| Compound | Symmetry | Functional | Absorption of a small sphere in water (400 to 700 nm) [μm²/μm³] | Absorption of a small sphere in water (700 to 1350 nm) [μm²/μm³] |
|---|---|---|---|---|
| Cu<sub>5</sub>GeP | P4/mmm, no. 123 | r2SCAN meta-GGA | 16 | 8.8 |
| AuCu3-type PrSn<sub>3</sub> | - | r2SCAN meta-GGA | 11 | 2.8 |
| SrMg2Au2Zn2 | R-3m | r2SCAN meta-GGA | 29 | 3.9 |
| Y<sub>4</sub>Ge<sub>3</sub>Si | Pmm2, no. 25 | r2SCAN meta-GGA | 12 | 7.6 |
| AgZn<sub>15</sub> intermetallic | P-6m2, no. 187 | r2SCAN meta-GGA | 4.8 | 2.8 |
| YTiPd<sub>6</sub> intermetallic | P4/mmm, no. 123 | r2SCAN meta-GGA | 9.3 | 2.1 |
| Sc6C2S | P-31m | r2SCAN meta-GGA | 18 | 9.3 |
| Sc<sub>6</sub>Zn<sub>2</sub>Al intermetallic | Immm, no. 71 | r2SCAN meta-GGA | 23 | 5.2 |